{"formula": "PbCuP2O7", "sg": "P21/c", "xc": "r2SCAN+U", "unit cell volume (Z = 4) [Å³]": 559.7}
{"formula": "cristobalite-type aluminium orthophosphate", "sg": "I-4", "xc": "r2SCAN", "cell volume (12 atoms) [Å³]": 184.4}
{"formula": "ThBe13", "sg": "Fm-3c", "xc": "r2SCAN", "unit cell volume [Å³]": 1110, "number of formula units Z": 8}
{"formula": "La3BiThO4Te", "sg": "P4/nmm", "xc": "HSE06", "unit-cell volume [Å³]": 442.2, "number of formula units Z": 2, "volume per atom [Å³]": 22.11}
{"formula": "Sc2SnO2", "sg": "I4/mmm", "xc": "MACE-MPA-0 (machine-learned potential)", "unit cell volume [Å³]": 174.1, "number of atoms in the cell": 10}
{"formula": "Cu2GaN2I", "sg": "I-4m2", "xc": "SevenNet-l3i5 (machine-learned potential)", "unit cell volume (Z = 2) [Å³]": 169.1}
{"formula": "RuPt2Zn", "sg": "P4/mmm", "xc": "PET-MAD-S 1.6 (machine-learned potential)", "unit-cell volume (4 atoms) [Å³]": 57.83}
{"formula": "pyrite-type plumbic oxide", "sg": "Pa-3", "xc": "BEEF-vdW", "volume of the conventional unit cell [Å³]": 164.6, "number of atoms in the cell": 12, "volume per atom [Å³]": 13.72}